DFT results

YRhP (P-62m) by r2SCAN => ρ 7.213 g/cm^3, ⟨dNN⟩ 2.639 Å, lattice parameter along the a axis 6.689 Å, c lattice constant 3.971 Å, mean Rh-site bond distance (CN = 12) 2.872 Å
CsInBr3 (I4/mmm), Cd substituting for In (site 1 of 2), 1 in 6 by HSE06 => computed largest spacing between adjacent energy levels near the Fermi level 0.380 eV, computed HOMO-LUMO gap 0.000 eV
orthorhombic Zr5Ru6In (#71) by r2SCAN => unscreened Drude plasma frequency ħω_p 3.63 eV, lowest bare plasma energy over all polarisations 3.40 eV, lowest plasmon frequency 13.10 eV, solar energy absorption of an opaque layer 47 %, daylight transmittance of a 10 nm film 21 %, width of the photon-energy range with hyperbolic dispersion 0.00 eV
triclinic MgMo3S4 (#2), P atom occupying a S lattice site (P_S), 2i site at (0.29, 0.36, 0.64), under the growth conditions most favorable for the defect by r2SCAN with HSE06 band edges (remark: further charges may be stable) => defect formation energy E^f for a mid-gap Fermi level 1.12 eV